According to r2SCAN, Ti$_{3}$PdO in I4/mcm, #140 has a unit cell volume (20 atoms) of 273.2 Å³. According to r2SCAN+rVV10, TbIn4Te5 in P3m1 has a unit cell volume of 334.3 Å³ and a number of atoms in the cell of 10.